{"compound": "Bi3S5", "space_group": "C2/m", "method": "r2SCAN+rVV10", "density ρ [g/cm3]": 6.58, "energy above the convex hull of competing phases [meV/atom]": 35, "atomization energy per atom [eV/atom]": 3.27}
{"compound": "amorphous 21.9Al₂O₃-32.9HfO₂-15.1Sc₂O₃-30.1SiO₂ (mol%)", "method": "r2SCAN+rVV10", "remark": "a learned potential made the glass", "density ρ [g/cm3]": 4.827, "Young's modulus of elasticity [GPa]": 122.435, "mean cation coordination number": 5.122, "mean bond length [Å]": 1.940, "E_form [eV/atom]": -3.392}
{"compound": "amorphous 34.9In₂O₃-23.8Ga₂O₃-41.3ZrO₂ (mol%)", "method": "r2SCAN+rVV10", "remark": "a learned potential made the glass", "density ρ [g/cm3]": 5.961, "Young's modulus of elasticity [GPa]": 117.430, "mean cation coordination number": 5.449, "mean bond length [Å]": 2.078, "E_form [eV/atom]": -2.383}
{"compound": "IrPb₂O₄", "space_group": "P4₂/mbc", "method": "r2SCAN meta-GGA", "density ρ [g/cm3]": 9.59, "atomization energy per atom [eV/atom]": 4.53, "N(EF) [per eV per atom]": 0.257}
{"compound": "OsRb₃Se₄", "space_group": "I4/mmm", "method": "DFT (PBEsol)", "density ρ [g/cm3]": 5.200, "mean nearest-neighbour distance [Å]": 2.789, "cell length a [Å]": 8.256, "unit-cell parameter c [Å]": 7.145, "mean radius of the first coordination shell around the selenium site [Å]": 2.386}
{"compound": "MnRbSe₂", "space_group": "C2/c", "method": "DFT (PBEsol)", "density ρ [g/cm3]": 4.319, "mean nearest-neighbour distance [Å]": 2.627, "cell length a [Å]": 7.606, "cell parameter along the b axis [Å]": 11.46, "unit-cell parameter c [Å]": 5.649, "lattice angle β of the conventional cell [°]": 111.2}
{"compound": "platinum(II) sulfate (PtSO₄)", "space_group": "Im3̄m", "method": "r2SCAN meta-GGA", "density ρ [g/cm3]": 3.94, "energy above the convex hull of competing phases [meV/atom]": 121, "atomization energy per atom [eV/atom]": 4.20}
{"compound": "BiZnBaF", "space_group": "P4/nmm", "method": "r2SCAN+rVV10", "density ρ [g/cm3]": 7.28, "energy above the convex hull of competing phases [meV/atom]": -19, "atomization energy per atom [eV/atom]": 3.76, "N(EF) [per eV per atom]": 0.07}
{"compound": "SnMn₂Se₄", "space_group": "I4̄2m", "method": "DFT (PBEsol)", "density ρ [g/cm3]": 5.155, "mean nearest-neighbour distance [Å]": 2.471, "cell length a [Å]": 5.539, "unit-cell parameter c [Å]": 11.44, "average Sn-site bond length (4 nearest neighbors) [Å]": 2.573}
{"compound": "ZnGa2GeN4", "space_group": "Pmn21", "method": "r2SCAN+rVV10", "density ρ [g/cm3]": 6.11, "energy above the convex hull of competing phases [meV/atom]": -1, "atomization energy per atom [eV/atom]": 4.40}
{"compound": "Fe₇₅B₁₈Co₇ metallic glass", "method": "r2SCAN meta-GGA", "remark": "a learned potential made the glass", "density ρ [g/cm3]": 7.452, "mean coordination number": 12.31, "mean bond length [Å]": 2.482, "E_form [eV/atom]": 0.029}
{"compound": "PaBN", "space_group": "Cmcm", "method": "r2SCAN meta-GGA", "density ρ [g/cm3]": 11.70, "atomization energy per atom [eV/atom]": 7.13, "N(EF) [per eV per atom]": 0.66}